First-principles data

At the r2SCAN with the gap of HSE06, with independent particles level, Pb6ZrO8 (P2_1/c, #14) (gap: HSE06, wavelength: 248, period: 100, width: 30, height: 180) shows an optical constant n of the film at a wavelength of 248 nm of 2.78 and an extinction coefficient κ of the film at a wavelength of 248 nm of 1.59.
At the PBEsol with the gap of HSE06, with independent particles level, ZnZr4N6 (C2/m) (gap: HSE06, wavelength: 248, period: 100, width: 30, height: 150) shows an optical constant n of the film at a wavelength of 248 nm of 3.07 and an extinction coefficient κ of the film at a wavelength of 248 nm of 1.71.